Within r2SCAN meta-GGA, ZnCu₂SiSe₂S₂ (space group C2) is found to have a D_calc of 4.73 g/cc, an energy above the convex hull of competing phases of 10 meV/atom and a cohesive energy Ec of 3.69 eV atom⁻¹.

Within r2SCAN meta-GGA, the (110) face of Ta₂Si (ditantalum silicide) (space group I4/mcm) is found to have an E_surf of 3.06 J/m^2.

In₈Ag₄Ca (space group I4/mmm) was studied in r2SCAN meta-GGA, where its calcium 3d density of states at the Fermi energy per eV per calcium atom equals 0.26, its silver 4d density of states at the Fermi energy per eV per silver atom equals 0.049, its indium 5s density of states at the Fermi energy per eV per indium atom equals 0.12 and its indium 5p density of states at the Fermi energy per eV per indium atom equals 0.26.

SrIrSbO6 (space group P-31c) was studied in r2SCAN meta-GGA, where its magnitude of the Sb quadrupole coupling constant equals 85.5 MHz, its highest nuclear quadrupole resonance frequency of antimony equals 25.7 MHz, its principal component of the electric field gradient at the oxygen site equals -7.75 ×10²¹ V/m², its ηQ(O) equals 0.99, its magnitude of the O quadrupole coupling constant equals 4.80 MHz and its highest nuclear quadrupole resonance frequency of oxygen equals 1.27 MHz.

Within r2SCAN meta-GGA, RhMgNa₂O₄ (space group P2/m) is found to have a density of states at the Fermi level of 0.41 per eV per atom.

Within rVV10, PbCa₂I₆ (space group C2/m) is found to have a me* of 0.60 m₀.

hexagonal InGaO₃(0001) covered by rhombohedral Sb(0001) was studied in r2SCAN+rVV10 with HSE06 band edges (remark: this method failed a lab check: a barrier's change between two metals on one substrate), where its Schottky barrier height for electrons equals -0.33 eV and its Schottky barrier height for holes equals 3.63 eV.

CuTi₈Sb₂ (space group C2/m) was studied in r2SCAN meta-GGA, where its 5p-projected electron count per Sb site in the occupied bands equals 3.8 and its antimony 5p band centre (filled states only, Fermi level at zero) equals -4.14 eV.

PdSr₂Sb₃ (space group Pmm2) was studied in r2SCAN+rVV10, where its density of states at the Fermi level equals 0.32 per eV per atom.

HgMgGe₂P₄ (space group I4̄) was studied in PET-MAD-S 1.6+D3(BJ) (machine-learned potential), where its Voigt–Reuss–Hill shear modulus equals 33.58 GPa, its VRH-averaged elastic modulus E equals 87.12 GPa, its single-crystal elastic constant C11 equals 104.8 GPa, its single-crystal elastic constant C12 equals 58.71 GPa, its single-crystal elastic constant C13 equals 57.15 GPa and its single-crystal elastic constant C33 equals 91.36 GPa.

VNaK₂OF₅ (space group I4mm) was studied in HSE06 hybrid DFT, where its calculated smallest valence-to-conduction band separation at the same k-point equals 4.18 eV.

Within r2SCAN+rVV10, Ni₂CoCa₄C₅ (space group C2/m) is found to have a rigidity modulus of 34 GPa and a Young's modulus of elasticity of 90 GPa.

Within HSE06 hybrid DFT, Bi₂Ge₃Se₆ (space group R3̄m) is found to have a calculated band gap Eg of 0.64 eV.

amorphous Sn69Zn16Ga15 oxide was studied in r2SCAN meta-GGA (remark: a learned potential made the glass), where its total dielectric constant (electronic + ionic) equals 14.067.

AlScN₂ (space group Cmmm) was studied in HSE06 hybrid DFT, where its calculated direct band gap equals 2.166 eV.

Within r2SCAN meta-GGA, ZrRb₂Cl₂I₄ (space group C2/m) (biaxially strained by +1.5% in the (001) plane) (remark: without LO-TO splitting) is found to have a highest-frequency Γ mode without LO–TO splitting of 308 1/cm.

Within r2SCAN+rVV10, rhombohedral Y₂C(0001) on top of cuprite Cu₂O(111) (remark: this method failed a lab check: work of separation) is found to have a work of interfacial separation of 4.60 J/m^2.

Tl₆ScCa (space group P4/mmm) was studied in PET-OMat-S (machine-learned potential) (remark: without LO-TO splitting), where its highest-frequency Γ mode without LO–TO splitting equals 139 1/cm.

Within r2SCAN+rVV10, Y4AsPTe2 (space group P2/m) is found to have a product of resistivity and electron mean free path along the least favourable axis of 39.4 ×10⁻¹⁶ Ω m².

Cu₃Mn₃Ge₂ (space group P6̄m2) was studied in r2SCAN meta-GGA, where its formation energy equals -0.04 eV atom⁻¹.

Ru₃NbTaTi (space group P4mm) was studied in GGA-PBEsol, where its density of states within about 0.2 eV of the Fermi energy equals 0.793 states/eV per atom, its Voigt–Reuss–Hill shear modulus equals 92.33 GPa, its VRH-averaged elastic modulus E equals 246.0 GPa, its single-crystal elastic constant C11 equals 408.1 GPa, its single-crystal elastic constant C12 equals 146.2 GPa and its single-crystal elastic constant C13 equals 187.7 GPa.

Within rVV10, Al₂AsPSe₈ (space group P1) (in the unit cell of Sc₂AsPSe₈) is found to have a calculated direct band gap of 0.603 eV.

RhFeSr₃O₆ (space group R3̄c) was studied in r2SCAN+U (remark: without LO-TO splitting), where its highest-frequency Γ mode without LO–TO splitting equals 623 1/cm.

Bi₂Se₂S (space group Immm) was studied in r2SCAN with spin–orbit coupling (remark: The undoped crystal's own electrons and holes change the coefficient by 10 μV/K or more up to 10¹⁹ per cm³ at 300 K, up to 10²⁰ at 600 K and up to 10²⁰ at 900 K, and the second set's often at heavier doping and lower temperature too. Those values, of which some even have their sign reversed, hang on the gap, and on giving electrons and holes the same relaxation time. r2SCAN usually makes a gap too narrow. HSE06 gives these bands a gap of 0.10 eV), where its Sc (undoped, 300 K) equals 10 μV K⁻¹ and its Sc (undoped, 600 K) equals 3 μV K⁻¹.

The 121Sb Mössbauer spectrum of Pd₂Ba₂Sb (space group C2/c) was studied in r2SCAN+rVV10, where its δIS (Sb, rel. to InSb) equals 1.28 mm/s, its Sb Mössbauer quadrupole coupling constant e²qQ equals -6.06 mm/s, its principal component of the electric field gradient at the antimony site equals 13.8 ×10²¹ V/m² and its ηQ(Sb) equals 0.43.

TiW₃ (space group Pm3̄n) was studied in GGA-PBEsol, where its polycrystalline Poisson's ratio ν (Hill average) equals 0.332, its polycrystalline longitudinal sound velocity equals 5.003 km s⁻¹, its polycrystalline shear wave velocity equals 2.509 km s⁻¹ and its elastic-constant Debye temperature TD equals 333.6 K.

Be₂SrN₂ (space group I4/mcm) was studied in r2SCAN meta-GGA, where its frequency of the most intense Raman mode equals 1045 1/cm, its percentage of the total Raman spectral area in the strongest line equals 31, its Raman scattering efficiency of the most intense mode equals 22 ×10⁻⁹ per cm per sr, its summed Raman efficiency ΣS_i (all peaks) equals 71 ×10⁻⁹ per cm per sr and its isotropic average of the electronic dielectric tensor equals 4.66.

Within HSE06 hybrid DFT, WNa₅O₄N (space group Cmc2₁) is found to have a calculated smallest valence-to-conduction band separation at the same k-point of 4.76 eV, a calculated band gap with SOC of 4.65 eV and a calculated minimum direct band gap with spin-orbit coupling of 4.77 eV.

Within r2SCAN+rVV10, CrAlS₃ (space group Cmc2₁) (T = 300 K) is found to have a lattice thermal conductivity along the a axis within a single 100 nm grain of 20 W/m·K, a phonon thermal conductivity in the b direction inside one 100 nm grain of 0.74 W/m·K and an intragrain lattice thermal conductivity along c for a grain size of 100 nm of 12 W/m·K.

Within r2SCAN meta-GGA, In₂La (space group Imma) is found to have a lanthanum 5d density of states at the Fermi energy per eV per lanthanum atom of 0.74, a lanthanum 4f density of states at the Fermi energy per eV per lanthanum atom of 0.068, an indium 5s density of states at the Fermi energy per eV per indium atom of 0.030 and an indium 5p density of states at the Fermi energy per eV per indium atom of 0.19.

Within GGA-PBEsol, AlAg₂Ni₃ (space group C2/m) (remark: without LO-TO splitting) is found to have a highest-frequency Γ mode without LO–TO splitting of 277 1/cm.

Within HSE06 with spin–orbit coupling, n-type carriers in CuAu-ordered copper indium sulfide is found to have a maximum PF/τ at 300 K of 1.5 ×10¹⁰ W/(m K² s), a maximum PF/τ at 600 K of 4.1 ×10¹⁰ W/(m K² s) and a maximum PF/τ at 900 K of 7.5 ×10¹⁰ W/(m K² s).